Crystal & Space group & Case & Functional & Result \\
\hline
monoclinic MnVF$_5$ & C2/c & - & HSE06 & clamped-ion dielectric permittivity ε(∞) 2.34; refractive index 1.53; birefringence Δn 0.081; sub-gap reflectivity R 0.044; optical polarizability 6.86 Å³ per formula unit \\
orthorhombic Pd$_3$Si & Pnma & - & r2SCAN & SC transition temperature (mu star = 0.10) 0.00 K; SC transition temperature (mu star = 0.16) 0.00 K \\
La2PtAs & Cmcm & (110) surface, 8.1 Å film & r2SCAN & E$_{surf}$ 1.1 J/m² \\
monoclinic LiPb$_2$CeS$_4$ & P2/m & - & r2SCAN & electron effective mass for density of states calculations 4.9 m0; N$_c$ at 300 K 2.7e+20 per cm³; energy offset of the next same-spin conduction band 0.01 eV; hole density-of-states effective mass 31 m0; valence band effective density of states N$_v$ at 300 K 4.3e+21 per cm³; VB1–VB2 splitting in the spin channel of the VBM 0.84 eV \\